formula, symmetry, case, functional, remark, highest power factor over relaxation time (300 K) [×10¹⁰ W/(m K² s)], highest power factor over relaxation time (600 K) [×10¹⁰ W/(m K² s)], highest power factor over relaxation time (900 K) [×10¹⁰ W/(m K² s)]
Cu2HgSnSe2S2, Fmm2, electrons, r2SCAN with spin–orbit coupling, "The undoped crystal's own electrons and holes change the coefficient by 10 μV/K or more up to 10¹⁸ per cm³ at 300 K, up to 10¹⁹ at 600 K and up to 10¹⁹ at 900 K, and the second set's often at heavier doping and lower temperature too. Those values hang on the gap, and on giving electrons and holes the same relaxation time. r2SCAN usually makes a gap too narrow. HSE06 gives these bands a gap of 0.54 eV", 3.1, 11, 21